Task: estimate the r2SCAN+rVV10 result for Bi(0001) on KTaO3(110) (cubic perovskite structure) (remark: this method failed a lab check: a work of adhesion's change between two substrates).
Answer: work of separation (WoS) 0.31 J m⁻², min(W_sep, 2γ_metal) 0.31 J m⁻² and contact angle (CA) 91 deg

Task: estimate the r2SCAN+rVV10 result for tetragonal Y2BiO2(101) grown on tetragonal Pd4Se(001).
Answer: work of interfacial separation 2.05 J m⁻², minimum distance across the interface d_min 2.21 Å and work function of the film minus that of the substrate -0.874 eV

Q: What does r2SCAN+rVV10 give for face-centered cubic Au(111) grown on orthorhombic AlGaN2(010) [wurtzite (10-10)] (remark: this method failed a lab check: work of separation)?
A: The work of interfacial separation is 1.68 J m⁻².

Task: estimate the r2SCAN+rVV10 result for cubic CaSe(100) grown on matlockite-type PbBrF(001).
Answer: work of interfacial separation 0.570 J m⁻², minimum distance across the interface d_min 2.92 Å and interface dipole barrier -0.468 eV

Q: What does r2SCAN+rVV10 give for I4/mcm RbN3(112) on C2/m Ga2O3(100)?
A: The work of interfacial separation is 0.681 J m⁻², the minimum distance across the interface d_min is 2.13 Å and the interface dipole barrier is -1.86 eV.

Task: estimate the r2SCAN+rVV10 result for Pmc21 ScAlN2(100) [wurtzite (11-20)] on 4H SiC(10-10).
Answer: work of interfacial separation 2.58 J m⁻², minimum distance across the interface d_min 1.56 Å and interface dipole barrier -0.44 eV

Q: What does r2SCAN+rVV10 give for hexagonal NbAu2(10-10) grown on hexagonal Ti2AlC(0001)?
A: The work of interfacial separation is 4.61 J m⁻², the minimum distance across the interface d_min is 2.62 Å and the work function of the film minus that of the substrate is 0.716 eV.

Task: estimate the r2SCAN+rVV10 result for TiO2(101) (P4_2/mnm) grown on wurtzite-derived Mg2PN3(100), coincidence cell 2.
Answer: work of interfacial separation 2.25 J m⁻², minimum distance across the interface d_min 1.95 Å and interface dipole barrier 2.24 eV